Task: estimate the PBEsol result for chalcopyrite ZnGeSb2 (+1.5% biaxial strain in the (001) plane).
Answer: lowest optical phonon at the zone centre (negative if imaginary) 48.35 cm⁻¹

Q: What does r2SCAN give for ZnMgSr (P4/nmm)?
A: The lowest optical phonon at the zone centre (negative if imaginary) is 82.13 cm⁻¹.

Task: estimate the PET-OMat-S (machine-learned potential) result for Hg4SSe2Te (R3m).
Answer: lowest optical phonon at the zone centre (negative if imaginary) 18.85 cm⁻¹

Task: estimate the PBEsol result for MnPb2 (I4/mcm) (+4.5% shear strain between [110] and [001]).
Answer: lowest optical phonon at the zone centre (negative if imaginary) 51.49 cm⁻¹